DFT results

Q: What does r2SCAN+rVV10 with HSE06 band edges give for Ni(001) on Y2O3(110) (bixbyite structure)?
A: The electron barrier height is 2.26 eV.

Q: What does r2SCAN with HSE06 band edges give for Hf2Cu deposited on Ge (110) (remark: this method failed its lab check)?
A: The electron barrier height is 0.39 eV and the hole barrier height is 0.26 eV.